Simulation summary

DFT (r2SCAN) gives CoPtCu [P4/nmm] a mean imaginary dielectric constant ε₂ due to interband transitions at wavelengths of 800 to 2500 nm of 44.